r²SCAN+rVV10 run on orthorhombic BaAgScSe3 [Cmcm, #63] finished: mean Ag Bader volume = 19.3 Å^3, mean Ba Bader volume = 26.3 Å^3, mean Sc Bader volume = 11.3 Å^3, mean Se Bader volume = 31.2 Å^3
r²SCAN+rVV10 run on monoclinic Rb3NaTh2Te6 [C2/m, #12] finished: mean Rb Bader volume = 30.2 Å^3, mean Na Bader volume = 10.7 Å^3, mean Th Bader volume = 24.6 Å^3, mean Te Bader volume = 53.6 Å^3
r2SCAN run on Hf3NiAu2Zn3 [P-62m] finished: mean Hf Bader volume = 14.1 Å^3, mean Ni Bader volume = 15.7 Å^3, mean Au Bader volume = 24.9 Å^3, mean Zn Bader volume = 14.9 Å^3
r2SCAN run on Sc3Ru2Rh [P4/mmm] finished: mean Sc Bader volume = 10.0 Å^3, mean Ru Bader volume = 22.6 Å^3, mean Rh Bader volume = 22.7 Å^3
r²SCAN+rVV10 run on C3H8N10O [P-1] finished: mean C Bader volume = 5.9 Å^3, mean H Bader volume = 3.1 Å^3, mean O Bader volume = 17.6 Å^3, mean N Bader volume = 13.2 Å^3
r²SCAN+rVV10 run on monoclinic Cs2Pa2USe6 [C2/m, #12] finished: mean Cs Bader volume = 38.9 Å^3, mean Pa Bader volume = 22.4 Å^3, mean U Bader volume = 22.7 Å^3, mean Se Bader volume = 38.0 Å^3
r2SCAN run on monoclinic LaCoGeSi [P21/m, #11] finished: mean La Bader volume = 21.1 Å^3, mean Co Bader volume = 14.4 Å^3, mean Ge Bader volume = 23.0 Å^3, mean Si Bader volume = 15.5 Å^3
r2SCAN run on La2Pd3AgGa4 [P-4m2] finished: mean La Bader volume = 22.4 Å^3, mean Pd Bader volume = 22.4 Å^3, mean Ag Bader volume = 20.8 Å^3, mean Ga Bader volume = 16.7 Å^3
r2SCAN run on tetragonal SmMnSi [P4/nmm, #129] finished: mean Sm Bader volume = 21.2 Å^3, mean Mn Bader volume = 14.1 Å^3, mean Si Bader volume = 25.5 Å^3
r²SCAN+rVV10 run on trigonal Pt2TeS6 [P-31m, #162] finished: mean Pt Bader volume = 15.9 Å^3, mean Te Bader volume = 18.9 Å^3, mean S Bader volume = 23.3 Å^3
r2SCAN run on trigonal Cs3Ag2ScF9 [P-3m1, #164] finished: mean Cs Bader volume = 31.6 Å^3, mean Ag Bader volume = 16.6 Å^3, mean Sc Bader volume = 8.1 Å^3, mean F Bader volume = 14.5 Å^3
r²SCAN+rVV10 run on C12H8Cl2N2O4S [P-1] finished: mean C Bader volume = 10.6 Å^3, mean H Bader volume = 5.8 Å^3, mean O Bader volume = 16.4 Å^3, mean N Bader volume = 10.2 Å^3, mean S Bader volume = 5.5 Å^3, mean Cl Bader volume = 31.4 Å^3
r2SCAN run on orthorhombic Cu2MnS3 [Fdd2, #43] finished: mean Cu Bader volume = 13.0 Å^3, mean Mn Bader volume = 12.4 Å^3, mean S Bader volume = 23.6 Å^3
r²SCAN+U run on triclinic Co3(P2O7)2 [P-1, #2] finished: mean Co Bader volume = 9.6 Å^3, mean P Bader volume = 2.8 Å^3, mean O Bader volume = 15.2 Å^3
r2SCAN run on tetragonal Cu2AuZn2 [P4/mbm, #127] finished: mean Cu Bader volume = 12.4 Å^3, mean Au Bader volume = 19.6 Å^3, mean Zn Bader volume = 11.9 Å^3
r2SCAN run on tetragonal Sr2Ni3IrSn4 [P-4m2, #115] finished: mean Sr Bader volume = 18.5 Å^3, mean Ni Bader volume = 17.7 Å^3, mean Ir Bader volume = 25.7 Å^3, mean Sn Bader volume = 23.6 Å^3
r2SCAN run on BaAu3P [Cmcm] finished: mean Ba Bader volume = 24.6 Å^3, mean Au Bader volume = 23.0 Å^3, mean P Bader volume = 18.9 Å^3
r2SCAN run on TaVGe [P-62m] finished: mean Ta Bader volume = 16.2 Å^3, mean V Bader volume = 11.4 Å^3, mean Ge Bader volume = 18.5 Å^3
r2SCAN run on rhombohedral La3Ni2Pt7 [R-3m, #166] finished: mean La Bader volume = 19.8 Å^3, mean Ni Bader volume = 11.9 Å^3, mean Pt Bader volume = 19.8 Å^3
r2SCAN run on tetragonal Mg2VRh5B2 [P4/mbm, #127] finished: mean Mg Bader volume = 5.3 Å^3, mean V Bader volume = 9.6 Å^3, mean Rh Bader volume = 18.4 Å^3, mean B Bader volume = 7.4 Å^3
r2SCAN run on BaMg2Zn2Ge2 [R-3m] finished: mean Ba Bader volume = 29.6 Å^3, mean Mg Bader volume = 6.4 Å^3, mean Zn Bader volume = 21.6 Å^3, mean Ge Bader volume = 33.5 Å^3
r²SCAN+rVV10 run on monoclinic NaAg2PtCl8 [P2/m, #10] finished: mean Na Bader volume = 8.9 Å^3, mean Ag Bader volume = 18.4 Å^3, mean Pt Bader volume = 14.2 Å^3, mean Cl Bader volume = 27.2 Å^3
r2SCAN run on orthorhombic FeNi3Pt2 [Fmmm, #69] finished: mean Fe Bader volume = 9.8 Å^3, mean Ni Bader volume = 10.5 Å^3, mean Pt Bader volume = 17.1 Å^3
r2SCAN run on DyNi3Al9 [R32] finished: mean Dy Bader volume = 16.5 Å^3, mean Ni Bader volume = 29.3 Å^3, mean Al Bader volume = 11.0 Å^3